Calculated properties

| crystal | symmetry | method | remark | result | observed |
|---|---|---|---|---|---|
| rhombohedral Hg4MgSeTe4 | #160 | r²SCAN | - | mass per unit volume 6.926 g cm⁻³; mean nearest-neighbor separation 2.781 angstrom; length of lattice vector a 4.588 angstrom; c lattice constant 55.87 angstrom; mean distance between the magnesium site and the 4 closest atoms 2.794 angstrom | - |
| Cd4S3Te | C2/m | r²SCAN | - | mass per unit volume 6.238 g cm⁻³; mean nearest-neighbor separation 2.709 angstrom; length of lattice vector a 13.20 angstrom; cell length b 3.971 angstrom; c lattice constant 6.952 angstrom; angle β between the conventional lattice vectors a and c 100.2 deg | - |
| trigonal intermetallic TiMnFe4 | #156 | r²SCAN | - | mass per unit volume 7.05 g cm⁻³; energy relative to competing phases 101 meV atom⁻¹; cohesive energy 4.45 eV per atom; density of states at the Fermi energy 0.84 per eV per atom | - |
| orthorhombic strontium lanthanum copper selenide SrLaCuSe3 | #62 | r²SCAN | - | mass per unit volume 5.76 g cm⁻³; energy relative to competing phases 12 meV atom⁻¹; cohesive energy 4.69 eV per atom | - |
| amorphous Al59Ti29Hf12 oxide | - | r2SCAN+rVV10 | a learned potential made the glass | mass density ρm 4.361 g cm⁻³; Young modulus 135 GPa; mean cationic coordination number ⟨CN⟩ 5.10; average bond distance 1.892 angstrom; energy of formation -3.31 eV per atom | - |
| amorphous Si0.75Zr0.25ON0.667 | - | r2SCAN+rVV10 | a learned potential made the glass | mass density ρm 3.406 g cm⁻³; Young modulus 129 GPa; mean cationic coordination number ⟨CN⟩ 4.44; average bond distance 1.834 angstrom; energy of formation -2.27 eV per atom | - |
| amorphous 66.7Ga2O3·20SnO2·13.3SiO2 | - | r2SCAN+rVV10 | a learned potential made the glass | mass density ρm 5.212 g cm⁻³; Young modulus 117.886 GPa; mean cationic coordination number ⟨CN⟩ 4.733; average bond distance 1.901 angstrom; energy of formation -2.054 eV per atom | - |
| orthorhombic barium manganese selenide BaMn3Se4 | #36 | r²SCAN | - | mass per unit volume 4.60 g cm⁻³; energy relative to competing phases 41 meV atom⁻¹; cohesive energy 4.00 eV per atom | - |
| SrCuF4 | I4/mcm | r²SCAN | - | mass per unit volume 4.45 g cm⁻³; energy relative to competing phases -11 meV atom⁻¹; cohesive energy 4.59 eV per atom | - |
| amorphous In5Ge37Te58 | - | r2SCAN+rVV10 | a learned potential made the glass | mass density ρm 5.544 g cm⁻³; Young modulus 26.628 GPa; CN_avg 2.917; average bond distance 2.737 angstrom; energy of formation 0.012 eV per atom | - |
| amorphous 63ZrO2·23SiO2·14BaO | - | r2SCAN+rVV10 | a learned potential made the glass | dens. 4.75 g cm⁻³ | - |
| platinum | - | GGA-PBEsol | - | mass per unit volume 21.54 g cm⁻³; energy relative to competing phases 0 meV atom⁻¹; density of states at the Fermi energy 1.94 per eV per atom | density 21.45 g/cm³ (native platinum) |
| tetragonal LaLuCu2O2Te2 | #99 | HSE | - | mass per unit volume 7.794 g cm⁻³; mean nearest-neighbor separation 2.469 angstrom; length of lattice vector a 4.053 angstrom; c lattice constant 9.445 angstrom; mean distance between the tellurium site and the 4 closest atoms 2.661 angstrom | - |
| tetragonal scandium hafnium zinc nitride Sc2HfZnN | #123 | r²SCAN | - | mass per unit volume 6.928 g cm⁻³; mean nearest-neighbor separation 2.363 angstrom; length of lattice vector a 4.359 angstrom; c lattice constant 4.388 angstrom; mean distance between the hafnium site and the 2 closest atoms 2.194 angstrom | - |
| ThCu2Zn2 | I4/mmm | r²SCAN | - | mass per unit volume 9.34 g cm⁻³; energy relative to competing phases 63 meV atom⁻¹; cohesive energy 3.55 eV per atom; density of states at the Fermi energy 0.58 per eV per atom | - |
| tetragonal intermetallic Ta8Ir | #139 | r²SCAN | - | mass per unit volume 17.32 g cm⁻³; energy relative to competing phases 30 meV atom⁻¹; cohesive energy 8.08 eV per atom; density of states at the Fermi energy 0.86 per eV per atom | - |
| triclinic titanium germanide TiGe3 | #2 | r²SCAN | - | mass per unit volume 6.27 g cm⁻³; energy relative to competing phases 109 meV atom⁻¹; cohesive energy 4.30 eV per atom; density of states at the Fermi energy 0.33 per eV per atom | - |
| cubic intermetallic Eu2HgTl | #225 | r2SCAN+rVV10 | - | mass per unit volume 10.12 g cm⁻³; energy relative to competing phases -2 meV atom⁻¹; cohesive energy 2.58 eV per atom; density of states at the Fermi energy 0.70 per eV per atom | - |
| tetragonal intermetallic Mg6Rh5 | #139 | r²SCAN | - | mass per unit volume 6.51 g cm⁻³; energy relative to competing phases 2 meV atom⁻¹; cohesive energy 3.86 eV per atom; density of states at the Fermi energy 0.41 per eV per atom | - |
| tetragonal ordered Ge0.5Si0.5 | #119 | r²SCAN | - | mass per unit volume 3.91 g cm⁻³; energy relative to competing phases 10 meV atom⁻¹; cohesive energy 4.26 eV per atom | - |
| monoclinic NH4Co(HCO2)Cl2 | #15 | r2SCAN+U+rVV10 | - | mass per unit volume 2.31 g cm⁻³ | - |
| orthorhombic antimony selenoiodide | #62 | rev-vdW-DF2 | - | mass per unit volume 5.70 g cm⁻³; energy relative to competing phases -37 meV atom⁻¹ | density 5.88 g/cm³ (298 K, X-ray) |
| amorphous As40Te42Se18 | - | r2SCAN+rVV10 | a learned potential made the glass | dens. 5.07 g cm⁻³ | - |
| orthorhombic potassium nickel phosphate | #33 | r2SCAN+U | - | mass per unit volume 3.26 g cm⁻³; energy relative to competing phases 28 meV atom⁻¹ | - |